junction between PbTiO3 and KSb0.5Ta0.5O3 on a (001) Ba0.5Pb0.5TiO3 substrate by a dielectric-dependent hybrid + spin-orbit coupling → hole barrier from the first layer into the second 1.57 eV, calculated first layer's gap 2.42 eV, calculated second layer's gap 5.14 eV
SrTiO3/BiAl0.25Sc0.75O3 on KTaO3(001) by a dielectric-dependent hybrid + spin-orbit coupling → hole barrier from the first layer into the second -0.434 eV, calculated first layer's gap 3.371 eV, calculated second layer's gap 3.260 eV
Sr0.5Pb0.5Hf0.75Ge0.25O3/SrZr0.25Sn0.75O3 on Sr0.5Pb0.5Hf0.75Ge0.25O3(001) by a dielectric-dependent hybrid + spin-orbit coupling → hole barrier from the first layer into the second 1.259 eV, calculated first layer's gap 4.226 eV, calculated second layer's gap 5.448 eV
junction between KTaO3 and LaIn0.25Al0.75O3 on a (001) SrTiO3 substrate by a dielectric-dependent hybrid + spin-orbit coupling → hole barrier from the first layer into the second -0.140 eV, calculated first layer's gap 3.854 eV, calculated second layer's gap 6.360 eV
junction between Al0.6875In0.3125P and Ge on a (110) Ge substrate by HSE06 + spin-orbit coupling → hole barrier from the first layer into the second -1.42 eV, calculated first layer's gap 2.17 eV, calculated second layer's gap 0.716 eV
junction between SrTi0.5Hf0.5O3 and PbHfO3 on a (001) PrScO3 substrate by a dielectric-dependent hybrid + spin-orbit coupling → hole barrier from the first layer into the second -0.950 eV, calculated first layer's gap 4.620 eV, calculated second layer's gap 3.424 eV
junction between K0.5Ag0.5Ta0.25Nb0.75O3 and Pb0.5Sr0.5ZrO3 on a (001) CaZr0.5Hf0.5O3 substrate by a dielectric-dependent hybrid + spin-orbit coupling → hole barrier from the first layer into the second -0.620 eV, calculated first layer's gap 2.795 eV, calculated second layer's gap 4.045 eV
junction between NaSbO3 and BiGa0.25Al0.75O3 on a (001) BiGa0.25Al0.75O3 substrate by a dielectric-dependent hybrid + spin-orbit coupling → hole barrier from the first layer into the second -1.875 eV, calculated first layer's gap 4.002 eV, calculated second layer's gap 3.081 eV